Computed values

Crystal & Symmetry & Functional & Result \\
\hline
NTe2O7 & Pnma, No. 62 & r2SCAN+rVV10 & N 2p partial density of states at the Fermi level per eV per N atom 0.00; Te 5s partial density of states at the Fermi level per eV per Te atom 0.061; Te 5p partial density of states at the Fermi level per eV per Te atom 0.054; O 2p partial density of states at the Fermi level per eV per O atom 0.26 \\
Sc6C2O & C2/m, No. 12 & r2SCAN & Sc 3d partial density of states at the Fermi level per eV per Sc atom 0.75; C 2p partial density of states at the Fermi level per eV per C atom 0.049; O 2p partial density of states at the Fermi level per eV per O atom 0.018 \\
Mo2GaB & P63/mmc, No. 194 & r2SCAN & Mo 4d partial density of states at the Fermi level per eV per Mo atom 0.87; Ga 4s partial density of states at the Fermi level per eV per Ga atom 0.002; Ga 4p partial density of states at the Fermi level per eV per Ga atom 0.13; B 2p partial density of states at the Fermi level per eV per B atom 0.033 \\
BaIr2In2 & I4/mmm, No. 139 & r2SCAN & Ba 5d partial density of states at the Fermi level per eV per Ba atom 0.24; Ir 5d partial density of states at the Fermi level per eV per Ir atom 0.52; In 5s partial density of states at the Fermi level per eV per In atom 0.053; In 5p partial density of states at the Fermi level per eV per In atom 0.35 \\
Mn2CoGe & Imm2 & r2SCAN & Mn 3d partial density of states at the Fermi level per eV per Mn atom 0.57; Co 3d partial density of states at the Fermi level per eV per Co atom 0.51; Ge 4s partial density of states at the Fermi level per eV per Ge atom 0.054; Ge 4p partial density of states at the Fermi level per eV per Ge atom 0.25 \\
Cu4Au3Ga4 & P1, No. 1 & r2SCAN & Cu 3d partial density of states at the Fermi level per eV per Cu atom 0.099; Au 5d partial density of states at the Fermi level per eV per Au atom 0.088; Ga 4s partial density of states at the Fermi level per eV per Ga atom 0.098; Ga 4p partial density of states at the Fermi level per eV per Ga atom 0.30 \\
Ba8RhAg6 & R-3 & r2SCAN & Ba 5d partial density of states at the Fermi level per eV per Ba atom 0.77; Rh 4d partial density of states at the Fermi level per eV per Rh atom 0.15; Ag 4d partial density of states at the Fermi level per eV per Ag atom 0.021 \\
Ba2Pd4PtSn3 & P-4m2, No. 115 & r2SCAN & Ba 5d partial density of states at the Fermi level per eV per Ba atom 0.53; Pd 4d partial density of states at the Fermi level per eV per Pd atom 0.33; Pt 5d partial density of states at the Fermi level per eV per Pt atom 0.64; Sn 5s partial density of states at the Fermi level per eV per Sn atom 0.067; Sn 5p partial density of states at the Fermi level per eV per Sn atom 0.73 \\
LaCu2Sb2O4Te2 & I4/mmm, No. 139 & r2SCAN+rVV10 & Te 5s partial density of states at the Fermi level per eV per Te atom 0.016; Te 5p partial density of states at the Fermi level per eV per Te atom 0.55 \\
Ba2Sr9Ca & P4/mmm, No. 123 & r2SCAN & Ba 5d partial density of states at the Fermi level per eV per Ba atom 0.99; Sr 4d partial density of states at the Fermi level per eV per Sr atom 0.63; Ca 3d partial density of states at the Fermi level per eV per Ca atom 0.30 \\
Ca2Co2Ge2C & C2/m, No. 12 & r2SCAN & Ca 3d partial density of states at the Fermi level per eV per Ca atom 0.27; Co 3d partial density of states at the Fermi level per eV per Co atom 0.66; Ge 4s partial density of states at the Fermi level per eV per Ge atom 0.020; Ge 4p partial density of states at the Fermi level per eV per Ge atom 0.34; C 2p partial density of states at the Fermi level per eV per C atom 0.23 \\
YNi3As2 & P-3m1, No. 164 & r2SCAN & Y 4d partial density of states at the Fermi level per eV per Y atom 0.59; Ni 3d partial density of states at the Fermi level per eV per Ni atom 0.62; As 4s partial density of states at the Fermi level per eV per As atom 0.030; As 4p partial density of states at the Fermi level per eV per As atom 0.27 \\
SrNiRhGe2 & P4/nmm, No. 129 & r2SCAN & Sr 4d partial density of states at the Fermi level per eV per Sr atom 0.35; Rh 4d partial density of states at the Fermi level per eV per Rh atom 0.26; Ni 3d partial density of states at the Fermi level per eV per Ni atom 0.54; Ge 4s partial density of states at the Fermi level per eV per Ge atom 0.038; Ge 4p partial density of states at the Fermi level per eV per Ge atom 0.35 \\
BaAg3F12 & R-3c & r2SCAN & Ag 4d partial density of states at the Fermi level per eV per Ag atom 0.62; Ba 5d partial density of states at the Fermi level per eV per Ba atom 0.009; F 2p partial density of states at the Fermi level per eV per F atom 0.64 \\
Ti12In3Sn & Pmmm, No. 47 & r2SCAN & Ti 3d partial density of states at the Fermi level per eV per Ti atom 0.98; In 5s partial density of states at the Fermi level per eV per In atom 0.025; In 5p partial density of states at the Fermi level per eV per In atom 0.30; Sn 5s partial density of states at the Fermi level per eV per Sn atom 0.024; Sn 5p partial density of states at the Fermi level per eV per Sn atom 0.19 \\
Mg2Rh2Al & P4/mbm, No. 127 & r2SCAN & Rh 4d partial density of states at the Fermi level per eV per Rh atom 0.26; Al 3p partial density of states at the Fermi level per eV per Al atom 0.23 \\